At the r2SCAN level, Sr<sub>2</sub>ZnCoO<sub>2</sub>Se<sub>2</sub> (No. 156) shows an electron DOS effective mass of 5.7 m₀, an effective density of states at the conduction band edge at 300 K of 3.4e+20 cm⁻³, a separation between the lowest conduction band and the next one of the same spin of 0.24 eV, an effective mass of holes of 6.2 m₀, a density of states effective mass of holes of 9.1 m₀ and an effective valence band density of states (300 K) of 6.9e+20 cm⁻³.